Calculated properties

formula, space group, method, remark, result
MoPt5, C2/m, r²SCAN, -, magnetic moment per formula unit 0.00 μB
MgMnV4O12, P1, r²SCAN+U, -, net moment 5.00 μB per formula unit
Cu2SnO4, I41/amd, r²SCAN+U, -, magnetic moment 0.00 μB per formula unit
CuC4N6, P42/mnm, HSE, another spin order may be lower, total spin moment per formula unit 1.00 μB
Na2Pt3Tl2, P6/mmm, r²SCAN, -, net magnetic moment 0.00 μB/formula unit
inverse Heusler Mn2CoSi, F-43m, WC, -, total magnetic moment 3.00 μB per formula unit
T′-neodymium cuprate, I4/mmm, PBE0, in its own antiferromagnetic order; 4f moments left out, total spin moment 0.00 μB/formula unit
BaIrO5, P-1, r²SCAN, -, total magnetic moment 0.00 μB per formula unit
MoNiP, Pnma, r²SCAN, -, total spin moment per formula unit 0.00 μB
SrAu2GeSe4, I222, r²SCAN+rVV10, -, magnetic moment per formula unit 0.00 μB
CuCoAl2, P4/mmm, GGA-PBE, -, net moment per formula unit 0.48 μB
VWO5, P4/n, r²SCAN+U+rVV10, -, net moment 0.00 μB/formula unit
WReS4, P-6m2, rev-vdW-DF2, -, total spin moment 0.48 μB per formula unit
Cu3HfO5, P21/c, r²SCAN, -, total spin moment 0.00 μB/formula unit
Cr8Ru, I4/mmm, r²SCAN, -, total magnetic moment 0.00 μB/formula unit
LaZr4Se8, R-3m, r²SCAN, -, magnetic moment 0.00 μB/formula unit